[DFT (r2SCAN)] monoclinic rubidium actinium copper oxide (RbAcCuO3) (space group C2/m, No. 12): volume of the unit cell = 413.5 Å³, number of atoms in the cell = 24